Simulation summary

According to rev-vdW-DF2, K2PtCl6-type rubidium hexachlorotellurate has a cell volume V of 1058 Å³ and a number of formula units Z of 4.

At the PET-OMat-S (machine-learned potential) level, B2 ZnMn in Pm-3m shows a volume of the conventional unit cell (Z = 1) of 27.22 Å³.

According to GGA-PBEsol, lutetium tantalate in #36 has a unit cell volume of 312.2 Å³ and a number of atoms in the cell of 24.

At the GGA-PBE level, PdCrO<sub>2</sub> in #166 (remark: not the ground state) shows a unit cell volume (hexagonal axes) of 138.7 Å³, a number of atoms in the cell of 12 and a volume per atom of 11.56 Å³.

According to AM05, open-framework silicon (Si24) has a conventional cell volume of 523.1 Å³ and a number of atoms in the cell of 24.

At the GGA-PBEsol level, HgZn<sub>4</sub>S<sub>3</sub>Te<sub>2</sub> in #44 shows a unit-cell volume of 472.1 Å³, a number of formula units Z of 2 and a volume per atom of 23.61 Å³.

At the Stillinger-Weber (force field) level, CdHgSSe in #160 shows a unit cell volume (hexagonal axes) of 317.1 Å³ and a number of formula units Z of 3.

At the MACE-MPA-0 (machine-learned potential) level, Sn<sub>3</sub>S<sub>2</sub>Se in #164 shows a cell volume V (6 atoms) of 156.0 Å³.